Computed values

Formula; Space group; System; Method; Remark; Result
Ba2 Bi2 O5; No. 14; barium vacancy migration, ion charge: 2, path: the easiest; r2SCAN on a learned potential's paths; -; migration energy ΔE_m 1.10 eV
SnGeTe2; R3m; Sn migration by the vacancy mechanism, charge: 2, path: the easiest; HSE06 on a learned potential's paths; -; migration energy ΔE_m 0.61 eV
Cd1 Te1; -; palladium diffusing interstitially, zinc-blende, q=0; hybrid DFT (HSE06); this method missed its lab check; E_mig for diffusion in three dimensions 0.34 eV
Sc2O3; -; Sc migration by the vacancy mechanism, bixbyite, charge -3; CCSD(T) embedded in RPA+; not checked against measurements; migration energy for a nearest-neighbour jump of 3.24 Å 2.97 eV
InGaZnO4; P2/m; Cr migration by the interstitial mechanism, ordered crystalline, charge +3, unpaired electrons: 3; hybrid DFT (HSE06); r2SCAN's barrier changed by +0.41 eV from the smaller supercell to the larger, so it may not be converged in the cell's size; migration energy barrier along the [0 1 0] direction 1.34 eV
As1 Ga1; -; sulfur diffusing interstitially, zinc-blende, q=0; RPA+ on r2SCAN's orbitals; -; E_mig for diffusion in three dimensions 0.85 eV
In2O3; Ia-3; As migration by the interstitial mechanism, bixbyite, charge +3; hybrid DFT (HSE06); -; barrier to long-range migration in three dimensions 1.62 eV
Ga1 N1; No. 186; manganese diffusing interstitially, wurtzite, q=+2, unpaired electrons: 5; hybrid DFT (HSE06); -; E_mig within the (0 0 1) plane 1.48 eV
La2O3; P-3m1; W migration by the interstitial mechanism, hexagonal, charge +2; hybrid DFT (HSE06); -; E_mig within the (0 0 1) plane 2.09 eV
Al2 O3; No. 12; tin diffusing interstitially, θ-phase, q=+4; hybrid DFT (HSE06); "r2SCAN's barrier changed by +0.51 eV from the smaller supercell to the larger, so it may not be converged in the cell's size; In r2SCAN a form with the displaced host atom further from the guest, or the host further rearranged, lies up to 0.4 eV below the lowest compact form; The r2SCAN search in 100 sites also met a path whose top is at only about 1.6 eV"; migration energy barrier along the [0 0 1] direction 2.28 eV
CaF2; Fm-3m; Pd migration by the interstitial mechanism, fluorite-type, charge 0; hybrid DFT (HSE06); -; barrier to long-range migration in three dimensions 0.79 eV
fergusonite LuNbO4; -; lutetium vacancy migration, ion charge: 3, path: the easiest; HSE06 on a learned potential's paths; -; migration energy ΔE_m 3.18 eV
Li1 O3 Ta1; -; lithium vacancy migration, rhombohedral, q=-1; DFT (r2SCAN); not checked against measurements; migration energy for a nearest-neighbour jump of 3.75 Å 1.27 eV
S2 W1; No. 194; beryllium diffusing interstitially, bulk 2H, q=+2; hybrid DFT (HSE06); -; E_mig within the (0 0 1) plane 0.72 eV
Mo1 S2; -; nickel diffusing interstitially, bulk 2H, q=0; DFT (r2SCAN); this method missed its lab check; E_mig (within the (0 0 1) plane) 1.15 eV
S4 Sb1 Sc6; No. 63; sulfur diffusing interstitially, path: the easiest; r2SCAN on a learned potential's paths; -; migration energy ΔE_m 1.38 eV
ZnSe; -; Ga migration by the interstitial mechanism, zinc-blende, charge +1; DFT (r2SCAN); this method missed its lab check; E_mig for diffusion in three dimensions 0.77 eV
Au; No. 225; nitrogen diffusing interstitially, fcc; DFT (r2SCAN); -; barrier to long-range migration in three dimensions 0.66 eV
O2 Sn1; No. 136; vanadium diffusing interstitially, rutile, q=+4, unpaired electrons: 1; hybrid DFT (HSE06); -; migration energy barrier along the [0 0 1] direction 0.63 eV
HfSiO4; -; F migration by the interstitial mechanism, zircon-type, charge -1; CCSD(T) embedded in RPA+; "In this method r2SCAN's two structures are level within 0.03 eV, so they probably aren't its own minimum and saddle, and its own barrier may be higher; this method missed its lab check"; diffusion barrier along [0 0 1] 0.06 eV
ZnTe; -; P migration by the interstitial mechanism, zinc-blende, charge +1; hybrid DFT (HSE06); this method missed its lab check; E_mig for diffusion in three dimensions 0.87 eV
C1 Si1; No. 186; molybdenum diffusing interstitially, 4H, q=0; DFT (r2SCAN); "The lowest form's or the saddle's largest moves, in the smaller cell and then in HSE06, add up to over 0.8 Å, so HSE06's value is less sure; If the spin changes on the way, to 2 unpaired electrons, the barrier in r2SCAN could be as low as 3.34 eV"; "E_mig within the (0 0 1) plane 3.50 eV; activation barrier for 3D migration (upper bound) 4.35 eV"
Ge; No. 227; boron diffusing interstitially, diamond-cubic, q=+1; hybrid DFT (HSE06); -; barrier to long-range migration in three dimensions 0.58 eV
Cu7 Mn1; No. 225; copper diffusing interstitially, path: the easiest; r2SCAN on a learned potential's paths; -; migration energy ΔE_m 0.09 eV
Ga2O3; -; Ge migration by the interstitial mechanism, β-phase, charge +2; RPA+ on HSE06's orbitals; this method missed its lab check; diffusion barrier along [0 1 0] 0.83 eV
As1 B1; -; aluminum diffusing interstitially, zinc-blende, q=+1; hybrid DFT (HSE06); "In r2SCAN a form with the displaced host atom further from the guest, or the host further rearranged, lies up to 0.7 eV below the lowest compact form; this method missed its lab check"; E_mig for diffusion in three dimensions 0.80 eV
Si; No. 227; tin diffusing interstitially, diamond-cubic, q=0; hybrid DFT (HSE06); In r2SCAN a form with the displaced host atom further from the guest, or the host further rearranged, lies up to 0.1 eV below the lowest compact form; barrier to long-range migration in three dimensions 0.68 eV
F3 Y1; -; nitrogen diffusing interstitially, orthorhombic, q=-3; RPA+ on HSE06's orbitals; "r2SCAN's barrier changed by +0.31 eV from the smaller supercell to the larger, so it may not be converged in the cell's size; r2SCAN's value in the smaller cell, where this and the later corrections are taken, differs from the larger cell's by 0.31 eV; this method missed its lab check"; diffusion barrier along [0 0 1] 1.63 eV
Ga1 P1; No. 216; migration of the Mg_Ga–V_Ga pair, zinc-blende, q=-4; DFT (r2SCAN); "The guest and the vacancy have formal charges of one sign, so they may repel, and be kept together only by the definition; In r2SCAN a form with the empty site further from the guest, or the host further rearranged, lies up to 0.3 eV below the lowest compact form; The r2SCAN search in 216 sites also met a path whose top is at only about 1.8 eV"; "barrier to long-range migration in three dimensions 2.13 eV; highest TS energy among impurity hops 0.95 eV"
Al1 B2; No. 191; boron diffusing interstitially, path: the easiest; r2SCAN on a learned potential's paths; -; migration energy ΔE_m 0.61 eV
S1 Zn1; -; zirconium diffusing interstitially, zinc-blende, q=+2; DFT (r2SCAN); this method missed its lab check; E_mig for diffusion in three dimensions 0.74 eV
Ba1 F2; -; fluorine vacancy migration, fluorite-type, q=+1; hybrid DFT (HSE06); -; migration energy for a nearest-neighbour jump of 3.10 Å 0.33 eV